GW (G0W0@HSE06) predicts that Na₂Sn₂O₃ [I2₁3] has a calculated band gap of 1.1 eV.
r2SCAN gives Ba₂Sr₃In₄ [P3̄m1] a colour CIELAB (L*) of 80, a colour CIELAB (a*) of -2, a colour CIELAB (b*) of 6 and a colour CIELAB (C*) of 7.
r2SCAN predicts that YPdAu₂ [Pmmn] has an elastic constant (C11) of 184 GPa, an elastic constant (C12) of 85.5 GPa, an elastic constant (C13) of 89.2 GPa, an elastic constant (C22) of 225 GPa, an elastic constant (C23) of 92.2 GPa and an elastic constant (C33) of 195 GPa.
HSE06 predicts that a P atom occupying a S lattice site in HfS₃ [P2₁/m] (site multiplicity 2, Wyckoff letter e, coordinates 0.03 0.25 0.83) has a transition level above valence band (0/-1) of 1.27 eV and a transition level below conduction band (0/-1) of 0.70 eV.
HSE06 predicts that a Si antisite on the Zr site in ZrSiO₄ [I4₁/amd] has an emission width at 300 K (hole capture at charge -1) of 0.90 eV.
r2SCAN gives Zr₂Ni₇ [C2/m] a ratio of the density of states at the Fermi level to its mean on the emptier side of 1.285 and a mean density of states on the emptier side of 0.62 per eV per atom.
HSE06 gives Ag₆HgF₁₂ [R3̄] a calculated band gap of 0.0 eV.
r2SCAN predicts that Fe2Al3Si [Fd-3m] has a lead of the best altermagnetic order over the best other of -25.4 meV per magnetic atom.
HSE06+D3 gives gray As [R3̄m] a calculated band gap of 0.0 eV. Experimentally, As (amorphous) has a band gap of 1.18 eV (300 K).
r2SCAN+rVV10 gives CsTlRhCl₆ [P312] a volume of 33 Å³ per atom.
r2SCAN predicts that a neutral Be vacancy in Zn3BeS4 [I-42m] (Be-rich) has a unrelaxed formation energy of 5.25 eV and a change of net moment of 0.0 μB.
r2SCAN+rVV10 predicts that CsGaS₃ [P2₁/c] has a shear modulus of 8.4 GPa, a Young's modulus of 21.5 GPa, a Poisson ratio of 0.28, a density of 3.51 g/cm³, a hydrostatic bulk modulus of 16.2 GPa and a universal anisotropy index of 1.8.
r2SCAN shifted to the HSE06 gap + spin-orbit coupling predicts that CaHI₂ [C2/m] has a refractive index at long wavelengths of 1.86, an electronic permittivity of 3.46, a refractive index at 589 nm of 1.91, a birefringence at long wavelengths of 0.044, a birefringence at 589 nm of 0.049 and a Abbe number of 25.
r2SCAN gives Ag₂Ga₂S₃Te [C2] (under biaxial strain of -1.5% in the (010) plane) (remark: without LO-TO splitting) a highest zone-center phonon of 351 cm⁻¹.
r2SCAN predicts that Eu2Sc2Ge2O [I4/mmm] has a volume of 21 Å³ per atom.
r2SCAN gives CeCu₅Au [Pnma] a largest spin moment within a sphere of 0.87 μB and a best other order less best altermagnet of -61 meV per magnetic atom.
r2SCAN+U+rVV10 gives PbMoCl₆ [C2/c] a distance to the next valence band of its spin of 0.10 eV.
r2SCAN predicts that ScZn₁₁ [I4₁/amd] has a formation energy of -0.2 eV per atom.
r2SCANh gives TiPoO₄ [Cmc2₁] a volume of 13 Å³ per atom.
r2SCAN gives SrTi(PO₄)₂ [C2/c] a strongest Raman line of 364 cm-1, a strongest Raman line percent of area of 20, a strongest Raman line efficiency of 140 ×10⁻⁹ per cm per sr, a total Raman efficiency of 710 ×10⁻⁹ per cm per sr and a mean electronic permittivity of 3.33.
r2SCAN gives TmZn₂ [Imma] an interband ε2 (0.5 eV) of 55, an interband ε2 (0.75 eV) of 61, an interband ε2 (1 eV) of 46, an interband ε2 (1.25 eV) of 24, an interband ε2 (1.5 eV) of 19 and an interband ε2 (2 eV) of 12.
HSE06 gives CoPt3O6 [Cmmm] a free path beyond which half of the heat is carried at 300 K by the Boltzmann equation in HSE06 of 102.2 nm and a share of the heat-carrying phonons' scattering that is by four-phonon collisions at 300 K by the Boltzmann equation in HSE06 of 8.9 %.
r2SCAN + spin-orbit coupling predicts that KNi₂S₂ [I4/mmm] has an orbital moments (spins along c, Ni) of 0.087 μB and an orbital moments (spins along a, Ni) of 0.054 μB.
LDA predicts that Cd₃ZnSeTe₃ [P3m1] (remark: doubtful: the gap is so narrow that the bands may be inverted) has a hole mass (harmonic mean over directions) of 0.125 m_e.
HSE06 gives ordered In₀.₅Ga₀.₅Sb(101) [I4̄2d] (half a plane of Sb termination above Ga, from the bulk band edges) a surface ionization energy of 4.7 eV.
r2SCAN predicts that Zr₂Ru₅AlB₂ [P4/mbm] (remark: metallic, and in good metals electrons carry most of the heat) has a bulk over shear modulus of 1.92, a longitudinal sound speed of 6.67 km/s, a transverse sound speed of 3.70 km/s, a mean sound speed of 4.12 km/s, a Debye temperature of 517 K and a minimum lattice thermal conductivity of 1.4 W/(m K).
SevenNet-0 (machine-learned potential) gives Y₂InGe [Amm2] a shear modulus (Hill average) of 19.51 GPa, a Young's modulus (Hill average) of 53.06 GPa, a Poisson's ratio (Hill average) of 0.360, a longitudinal speed of sound in a polycrystal of 3.894 km/s, a transverse speed of sound in a polycrystal of 1.823 km/s and an elastic Debye temperature of 206.7 K.
r2SCAN50 gives SrCaMo₂O₈ [I4̄] an onset of strong absorption (10 per μm) of 8.652 eV, a reflectance at 589 nm of 8.466 %, a refractive index at 589 nm of 1.821, an extinction coefficient at 589 nm of 0.000, a refractive index at 193 nm of 2.038 and an extinction coefficient at 193 nm of 0.000.
r2SCAN with HSE06 band edges gives Cr3Sn on amorphous HfO2 (remark: a learned potential made the glass; doubtful) a hole barrier of 3.522 eV.
r2SCAN gives Sc4SiS2 [Cmcm] an interband ε2 (3 eV) of 9.6 and an interband ε2 (5 eV) of 7.0.
r2SCAN predicts that SrInGaO₄ [Pmn2₁] has a calculated least direct gap of 3.03 eV.
r2SCAN+U gives NiFeTa₄O₁₂ [Cmmm] a largest spin moment within a sphere of 3.47 μB.